First-principles data

According to r²SCAN, NaAcTiO4 (P4/nmm, tetragonal) has an energy above the convex hull of 5 meV atom⁻¹, an energy of cohesion of 6.17 eV/atom, a density ρ of 6.21 g cm⁻³ and a formation energy with SOC of -3.215 eV/atom.
At the r²SCAN level, BaCuO2Br (Cmcm, orthorhombic) shows an energy above the convex hull of 0.0 meV atom⁻¹, an energy of cohesion of 4.40 eV/atom and a density ρ of 4.74 g cm⁻³.
According to r2SCAN+U+rVV10, FeRu2(CO)6Cl6·2H2O (P21/c) has an energy above the convex hull of 34 meV atom⁻¹ and a density ρ of 2.48 g cm⁻³.
At the r2SCAN+rVV10 level, Cs5AgO2Te (P4/mmm, tetragonal) shows an energy above the convex hull of 24 meV atom⁻¹, an energy of cohesion of 2.85 eV/atom, a density ρ of 4.52 g cm⁻³ and a formation energy with SOC of -1.155 eV/atom.
At the r2SCAN+rVV10 level, Na3AgCl6 (P21/c, monoclinic) shows an energy above the convex hull of 62 meV atom⁻¹, an energy of cohesion of 2.86 eV/atom and a density ρ of 2.77 g cm⁻³.
According to r²SCAN, KO2 (C2/c, monoclinic) has an energy above the convex hull of 56 meV atom⁻¹, an energy of cohesion of 3.07 eV/atom and a density ρ of 2.05 g cm⁻³. In the lab, KO2 (tetragonal, I4/mmm) shows a density of 2.16 g/cm³.
According to r²SCAN, Rh2UO6 (P42/mnm, tetragonal) has an energy above the convex hull of 0.0 meV atom⁻¹, an energy of cohesion of 5.70 eV/atom, a density ρ of 8.43 g cm⁻³ and a formation energy with SOC of -2.019 eV/atom.
According to r2SCAN+rVV10, Li3BiI6 (C2) has an energy above the convex hull of 8 meV atom⁻¹, an energy of cohesion of 2.64 eV/atom, a density ρ of 4.94 g cm⁻³ and a formation energy with SOC of -0.980 eV/atom.
At the r²SCAN level, double perovskite Ba2CdWO6 (Fm-3m) shows an energy above the convex hull of 0.0 meV atom⁻¹, an energy of cohesion of 5.66 eV/atom, a density ρ of 7.57 g cm⁻³ and a formation energy with SOC of -2.636 eV/atom.
At the r2SCAN+rVV10 level, Na2AgCeCl8 (P-1, triclinic) shows an energy above the convex hull of 42 meV atom⁻¹, an energy of cohesion of 3.47 eV/atom and a density ρ of 3.05 g cm⁻³.
At the r2SCAN+U level, Sr2FeSbO6 (I4/m) shows an energy above the convex hull of 0.0 meV atom⁻¹, a density ρ of 5.98 g cm⁻³ and a formation energy with SOC of -2.459 eV/atom.
At the r2SCAN+U level, BaMoF6 (P-1, triclinic) shows an energy above the convex hull of 0.0 meV atom⁻¹ and a density ρ of 4.96 g cm⁻³.
According to r2SCAN+rVV10, C6H4N4O3Zn (P21/c, monoclinic) has an energy above the convex hull of 365 meV atom⁻¹, an energy of cohesion of 4.94 eV/atom and a density ρ of 2.20 g cm⁻³.
According to r²SCAN, Sc2Se3 (Fddd, orthorhombic) has an energy above the convex hull of 0.0 meV atom⁻¹, an energy of cohesion of 5.10 eV/atom and a density ρ of 4.48 g cm⁻³. In experiments on Sc2Se3 (Fddd), the cohesive energy is 4.91 eV per atom (heats of formation) and the density is 4.55 g/cm³ (Sc2S3 type, orthorhombic, 298 K).
At the r2SCAN+rVV10 level, Ba8Bi5I (I-4, tetragonal) shows an energy above the convex hull of 0.0 meV atom⁻¹, an energy of cohesion of 3.63 eV/atom, a density ρ of 6.31 g cm⁻³ and a formation energy with SOC of -1.323 eV/atom.
At the r2SCAN+rVV10 level, K2ErBiSe4 (P2/m, monoclinic) (remark: 4f levels left out) shows an energy above the convex hull of 2 meV atom⁻¹, a density ρ of 5.52 g cm⁻³ and a formation energy with SOC of -1.452 eV/atom.